First-principles data

We ran r²SCAN on MnCoRhAl (space group F-43m) and found that its net magnetization is 0.0 μB per atom.